Within r2SCAN+rVV10, CsReCl$_4$ (Ama2) is found to have a C$_{11}$ of 26.7 GPa, a C$_{12}$ of 13.9 GPa, a C$_{13}$ of 11.9 GPa, a C$_{22}$ of 26.8 GPa, a C$_{23}$ of 11.9 GPa and a C$_{33}$ of 31.1 GPa.
Within r2SCAN+rVV10 and r2SCAN, Mg$_2$CdTe$_3$ (Cc) is found to have a C$_{46}$ of -5.2 GPa.
CuInGa$_4$Te$_8$ (P$\bar{4}$2m) was studied in r2SCAN+rVV10, where its C$_{11}$ equals 56.9 GPa, its C$_{12}$ equals 34.9 GPa, its C$_{13}$ equals 25.9 GPa, its C$_{33}$ equals 53.3 GPa, its C$_{44}$ equals 25.5 GPa and its C$_{66}$ equals 34.9 GPa.
PtAsTe$_4$ (C2/m) was studied in r2SCAN+rVV10, where its C$_{46}$ equals 1.9 GPa.
Dy$_3$Os (Pnma) was studied in DFT (r2SCAN), where its C$_{44}$ equals 26.8 GPa, its C$_{55}$ equals 42.1 GPa and its C$_{66}$ equals 37.4 GPa.
orthorhombic NdRu2B2 (Fddd) was studied in DFT (r2SCAN), where its C$_{11}$ equals 244 GPa, its C$_{12}$ equals 150 GPa, its C$_{13}$ equals 166 GPa, its C$_{22}$ equals 319 GPa, its C$_{23}$ equals 106 GPa and its C$_{33}$ equals 260 GPa.
Within r2SCAN+U, Ca$_2$NbVO$_6$ (P2$_1$/c) is found to have a C$_{46}$ of 0.7 GPa.
Within DFT (r2SCAN), IrSe$_2$F (C2/m) is found to have a C$_{44}$ of 31.5 GPa, a C$_{55}$ of 72.1 GPa, a C$_{66}$ of 23.2 GPa, a C$_{15}$ of -19.6 GPa, a C$_{25}$ of 15.8 GPa and a C$_{35}$ of 14.3 GPa.
Within DFT (r2SCAN), Sm3InN (Pm-3m) is found to have a C$_{11}$ of 178 GPa, a C$_{12}$ of 40.7 GPa and a C$_{44}$ of 58.2 GPa.
Nb$_2$W$_6$Mo$_3$ (C2/m) was studied in DFT (r2SCAN), where its C$_{11}$ equals 418 GPa, its C$_{12}$ equals 195 GPa, its C$_{13}$ equals 206 GPa, its C$_{22}$ equals 446 GPa, its C$_{23}$ equals 199 GPa and its C$_{33}$ equals 432 GPa.
Within r2SCAN+rVV10, C$_7$H$_3$OClF$_2$ (P$\bar{1}$) is found to have a C$_{44}$ of 3.6 GPa, a C$_{55}$ of 9.7 GPa, a C$_{66}$ of 3.1 GPa, a C$_{14}$ of -0.7 GPa, a C$_{15}$ of -1.8 GPa and a C$_{16}$ of -0.7 GPa.
YPdCuZn (R3m) was studied in DFT (r2SCAN), where its C$_{11}$ equals 160 GPa, its C$_{12}$ equals 76.3 GPa, its C$_{13}$ equals 59.5 GPa, its C$_{33}$ equals 107 GPa, its C$_{44}$ equals 28.8 GPa and its C$_{14}$ equals 10.8 GPa.